First-principles data

- KTaS₃ [P2₁, No. 4]: r2SCAN+rVV10 cell volume V 247.9 Å³, number of formula units Z 2